Within r2SCAN meta-GGA, LaIrSi (space group No. 109) is found to have a unit cell volume of 261.5 Å³, a number of formula units Z of 4 and a volume per atom of 21.79 Å³.
Within AM05, ordered CdAs0.25P1.75 (space group No. 3) is found to have a unit cell volume of 263.9 Å³ and a number of atoms in the cell of 12.
CaMnBr4Cl2 (space group No. 5) was studied in r2SCAN+rVV10, where its unit cell volume (16 atoms) equals 451.6 Å³.
Within SevenNet-0 (machine-learned potential), CdPtF6 (space group No. 166) is found to have a unit cell volume (hexagonal axes) of 410.5 Å³ and a number of formula units Z of 3.
Within r2SCAN+rVV10, Ag2In2SiSe6 (space group Cc) is found to have a unit cell volume of 1128 Å³ and a number of atoms in the cell of 44.
GaGeSe (space group R-3m) was studied in r2SCAN+rVV10, where its unit cell volume (hexagonal axes, Z = 6) equals 433.3 Å³.
V2MoRe (space group No. 216) was studied in DFT (PBEsol), where its unit cell volume equals 222.2 Å³ and its number of formula units Z equals 4.
ZrHfN2 (space group No. 187) was studied in DFT-LDA, where its unit cell volume equals 45.12 Å³ and its number of formula units Z equals 1.
B19 TiPt (space group No. 51) was studied in DFT-LDA, where its unit cell volume equals 59.26 Å³ and its number of formula units Z equals 2.
CaMnC (space group No. 134) was studied in r2SCAN meta-GGA, where its unit cell volume (Z = 4) equals 209.6 Å³ and its volume per atom equals 17.47 Å³.
AsTe2 (space group No. 12) was studied in DFT (PBEsol), where its unit cell volume equals 350.1 Å³ and its number of formula units Z equals 4.
CuGePSe (space group No. 160) was studied in r2SCAN meta-GGA, where its unit cell volume (hexagonal axes) equals 244.9 Å³, its number of atoms in the cell equals 12 and its volume per atom equals 20.41 Å³.